Compound & Functional & Remark & Result \\
\hline
YNiSb(110) [F-43m]/La2O2Te(103) [I4/mmm] heterojunction & r2SCAN+rVV10 with HSE06 band edges & - & valence-band edge of YNiSb above that of La2O2Te 1.01 eV; conduction-band edge of YNiSb above that of La2O2Te -1.21 eV \\
I-42d AgInSe2(110) on I-42d AgInS2(110), fit 2 & r2SCAN+rVV10 & not checked against measurements & valence-band edge of AgInSe2 above that of AgInS2 0.40 eV; conduction-band edge of AgInSe2 above that of AgInS2 -0.04 eV \\
BaPdS2(110) [Cmcm]/CuInSe2(101) [I-42d] heterojunction & r2SCAN+rVV10 with HSE06 band edges & - & valence-band edge of BaPdS2 above that of CuInSe2 -0.187 eV; conduction-band edge of BaPdS2 above that of CuInSe2 0.274 eV \\
RuAl2(001) [Fddd]/Rb2O(111) [Fm-3m] heterojunction & r2SCAN+rVV10 with HSE06 band edges & - & valence-band edge of RuAl2 above that of Rb2O 0.95 eV; conduction-band edge of RuAl2 above that of Rb2O -1.20 eV \\
P63/mmc MoS2(0001) on P-4m2 InGaP2(112) [zincblende (110)] & r2SCAN+rVV10 with HSE06 band edges & - & valence-band edge of MoS2 above that of InGaP2 -0.189 eV; conduction-band edge of MoS2 above that of InGaP2 -0.524 eV \\
NaNO3(10-14) [R-3c]/InNbO4(110) [P2/c] heterojunction & r2SCAN+rVV10 with HSE06 band edges & - & valence-band edge of NaNO3 above that of InNbO4 -1.61 eV; conduction-band edge of NaNO3 above that of InNbO4 -1.34 eV \\
InGaP2(100) [P-4m2] [zincblende (110)]/Tb2O2Te(103) [I4/mmm] heterojunction & r2SCAN+rVV10 with HSE06 band edges & 4f levels left out & valence-band edge of InGaP2 above that of Tb2O2Te 0.17 eV; conduction-band edge of InGaP2 above that of Tb2O2Te 0.19 eV \\
TbPO4(100) [I4_1/amd]/InSe(0001) [P6_3/mmc] heterojunction & r2SCAN+rVV10 with HSE06 band edges & 4f levels left out & valence-band edge of TbPO4 above that of InSe -3.10 eV; conduction-band edge of TbPO4 above that of InSe 3.69 eV \\
NaH(100) [Fm-3m]/InAs(110) [F-43m] heterojunction & r2SCAN+rVV10 with HSE06 band edges & - & valence-band edge of NaH above that of InAs -1.85 eV; conduction-band edge of NaH above that of InAs 2.75 eV \\
R3c BiFeO3(11-20) on F-43m LiZnP(110) & r2SCAN+rVV10 with HSE06 band edges & - & valence-band edge of BiFeO3 above that of LiZnP -2.17 eV; conduction-band edge of BiFeO3 above that of LiZnP -0.65 eV \\
F-43m ZnSe(110) on Pnma SrCO3(001) & r2SCAN+rVV10 with HSE06 band edges & - & valence-band edge of ZnSe above that of SrCO3 1.44 eV; conduction-band edge of ZnSe above that of SrCO3 -2.62 eV \\
CdTe(110) [F-43m]/Cu2S(100) [P4_32_12] heterojunction & r2SCAN+rVV10 with HSE06 band edges & - & valence-band edge of CdTe above that of Cu2S 0.237 eV; conduction-band edge of CdTe above that of Cu2S 0.211 eV \\
BeS(110) [F-43m]/CuInS2(101) [I-42d] heterojunction & r2SCAN+rVV10 with HSE06 band edges & - & valence-band edge of BeS above that of CuInS2 -1.85 eV; conduction-band edge of BeS above that of CuInS2 1.04 eV \\
F-43m AlAs(110) on P-42m AgIn5Se8(001) & r2SCAN+rVV10 with HSE06 band edges & - & valence-band edge of AlAs above that of AgIn5Se8 -0.25 eV; conduction-band edge of AlAs above that of AgIn5Se8 0.54 eV \\
CaO(100) [Fm-3m]/Si2CN4(100) [Aea2] heterojunction & r2SCAN+rVV10 with HSE06 band edges & - & valence-band edge of CaO above that of Si2CN4 -1.28 eV; conduction-band edge of CaO above that of Si2CN4 -1.73 eV \\
ZnSiN2(100) [Pna2_1]/Cu2O(111) [Pn-3m] heterojunction & r2SCAN+rVV10 with HSE06 band edges & - & valence-band edge of ZnSiN2 above that of Cu2O -1.27 eV; conduction-band edge of ZnSiN2 above that of Cu2O 1.65 eV \\
TlF(100) [Pbcm]/GeSb2Te4(0001) [R-3m] heterojunction & r2SCAN+rVV10 with HSE06 band edges & - & valence-band edge of TlF above that of GeSb2Te4 -1.52 eV; conduction-band edge of TlF above that of GeSb2Te4 1.74 eV \\
MgO(100) [Fm-3m]/ThS2(100) [Pnma] heterojunction & r2SCAN+rVV10 with HSE06 band edges & - & valence-band edge of MgO above that of ThS2 0.406 eV; conduction-band edge of MgO above that of ThS2 5.45 eV \\
K2HgO2(001) [I4/mmm]/TiNiSn(100) [F-43m] heterojunction & r2SCAN+rVV10 with HSE06 band edges & - & valence-band edge of K2HgO2 above that of TiNiSn -2.05 eV; conduction-band edge of K2HgO2 above that of TiNiSn 0.64 eV \\
Se(10-10) [P3_121]/BaSnO3(100) [Pm-3m] heterojunction & r2SCAN+rVV10 with HSE06 band edges & - & valence-band edge of Se above that of BaSnO3 1.05 eV; conduction-band edge of Se above that of BaSnO3 0.04 eV \\
Ga2O3(01-12) [R-3c]/Zn2PN3(100) [Cmc2_1] heterojunction & r2SCAN+rVV10 with HSE06 band edges & - & valence-band edge of Ga2O3 above that of Zn2PN3 -1.22 eV; conduction-band edge of Ga2O3 above that of Zn2PN3 -0.794 eV \\
ZnSnAs2(110) [I-42d]/AlF3(10-14) [R-3c] heterojunction & r2SCAN+rVV10 with HSE06 band edges & - & valence-band edge of ZnSnAs2 above that of AlF3 7.06 eV; conduction-band edge of ZnSnAs2 above that of AlF3 -3.04 eV \\
CdSnP2(110) [I-42d]/MgGeAs2(110) [I-42d] heterojunction & r2SCAN+rVV10 & not checked against measurements & valence-band edge of CdSnP2 above that of MgGeAs2 0.02 eV; conduction-band edge of CdSnP2 above that of MgGeAs2 -0.36 eV \\
InGaP2(112) [P-4m2] [zincblende (110)]/Ge(110) [Fd-3m] heterojunction, fit 2 & r2SCAN+rVV10 with dielectric-dependent hybrid r2SCAN band edges & not checked against measurements & valence-band edge of InGaP2 above that of Ge -0.95 eV; conduction-band edge of InGaP2 above that of Ge 0.33 eV \\